| crystal | space group | method | reflection dip wavelength λ_dip [nm] | minimum reflectance of the dip [%] |
|---|---|---|---|---|
| C6TiV5 | C2/m | DFT-r2SCAN | 680 | 45 |
| ZrTiNi | P4/nmm | DFT-r2SCAN | 460 | 49 |